Computed values

formula	space group	functional	result
La4Fe3IrSi4	No. 115	r2SCAN	volume of the conventional unit cell 246.8 Å³; number of formula units Z 1
InGa2Al2N5	No. 8	r2SCAN	volume of the conventional unit cell 234.5 Å³; number of formula units Z 2; volume per atom 11.72 Å³